Compound, Space group, Theory, Result
rhombohedral Al1 H3 K3 Sb3 Sc2, R3, HSE06 hybrid DFT, "volume of the unit cell (hexagonal axes, 36 atoms) 1027 Å³"
trigonal Mo1 Ni1 P8, P-31c, GGA-PBEsol, conventional cell volume 287.4 Å³; number of atoms in the cell 20
tetragonal Co1 Mg2 Sc2, I4/mmm, r2SCAN meta-GGA, cell volume V 201.5 Å³; number of atoms in the cell 10
monoclinic Hf2 In3 Ti4, C2/m, GGA-PBEsol, unit cell volume (18 atoms) 344.2 Å³